Simulation summary

PET-OMat-S (machine-learned potential) run on Co1 Fe1 Pt2 (I-4m2) (remark: not the ground state) finished: softest optical mode frequency at q = 0 (negative if unstable) = 124.1 cm-1
DFT-PBEsol run on Bi1 O1 Se1 (I4/mmm), at 4 GPa finished: softest optical mode frequency at q = 0 (negative if unstable) = 51.60 cm-1